{"formula": "NbLiN2", "sg": "No. 11", "xc": "r²SCAN", "cell volume [Å³]": 84.08, "number of atoms in the cell": 8}
{"formula": "Co2SrN2", "sg": "No. 140", "xc": "HSE06", "cell volume (20 atoms) [Å³]": 295.5}
{"formula": "SrAc2O4", "sg": "I-42d", "xc": "r²SCAN", "cell volume (Z = 4) [Å³]": 467.0}
{"formula": "AgNiB2F8", "sg": "No. 164", "xc": "GGA-PBEsol", "cell volume [Å³]": 158.8, "number of formula units Z": 1, "volume per atom [Å³]": 13.23}